* Hf<sub>4</sub>Ru<sub>3</sub>Rh in No. 229: r2SCAN net magnetization 0.00 μB per atom
* ZrTi2Ni3PdAs4 in Pm: r2SCAN mean Bader charge on zirconium atoms 1.66 e, mean Bader charge on titanium atoms 1.44 e, mean Bader charge on nickel atoms -0.17 e, mean Bader charge on palladium atoms -0.58 e, mean Bader charge on arsenic atoms -0.86 e
* Li<sub>2</sub>ZnSiTe<sub>4</sub> in No. 121: HSE06 calculated E<sub>gap</sub> 1.84 eV
* LiNdTi<sub>2</sub>O<sub>6</sub> in No. 26: r2SCAN ΔH<sub>f</sub> -3.33 eV atom⁻¹
* interface of In<sub>0.625</sub>Ga<sub>0.375</sub>As<sub>0.6875</sub>Sb<sub>0.3125</sub> with AlSb, coherently strained to (001)-oriented InAs: HSE06 + SOC VBM of In<sub>0.625</sub>Ga<sub>0.375</sub>As<sub>0.6875</sub>Sb<sub>0.3125</sub> relative to AlSb 0.087 eV, calculated bandgap of AlSb 1.419 eV
* Nb2O5 in P4/n: r2SCAN net magnetization 0.00 μB per atom
* Y<sub>8</sub>InS<sub>4</sub> in No. 87: r2SCAN with the coupling to phonons γ (r2SCAN, with SOC correction if any) 14.30 mJ/(mol K²)
* HoCuO<sub>3</sub> in No. 185: r2SCAN+U ΔH<sub>f</sub> -2.29 eV atom⁻¹
* Sc3Ru2Ga in P4/mmm: HSE06 incompressibility 124 GPa
* MgScAlHfO<sub>6</sub> in No. 146: MACE-MPA-0 (machine-learned potential) stiffness matrix element C44 78.92 GPa, Poisson's ratio ν<sub>H</sub> in the Hill approximation 0.281, longitudinal acoustic velocity (polycrystalline average) 7.095 km/s, polycrystalline transverse sound velocity 3.917 km/s, θ<sub>D</sub> from elastic constants 583.8 K
* CsSrAsSe4 in P21/m: r2SCAN+rVV10 nearest-neighbour bond length d(As–Se) 2.31 Å, nearest-neighbour bond length d(Sr–Se) 3.13 Å, nearest-neighbour bond length d(Cs–Se) 3.60 Å
* Ra<sub>3</sub>In<sub>2</sub>O<sub>5</sub>Cl<sub>2</sub> in No. 139: r2SCAN square root of the c-axis mean-square displacement (MSD) of Cl at 298 K 0.129 Å, rms displacement of Cl perpendicular to c at 298 K 0.106 Å